DFT results

According to PET-MAD-S 1.6 (machine-learned potential), Nb2C3 (Cmcm) has an average volume per atom of 10 Å3/atom. At the r²SCAN+rVV10 level, C22H30N4O6 (P-1) shows an average QTAIM atomic volume of C of 9.2 Å³, an average QTAIM atomic volume of H of 5.7 Å³, an average QTAIM atomic volume of O of 17.1 Å³ and an average QTAIM atomic volume of N of 11.4 Å³.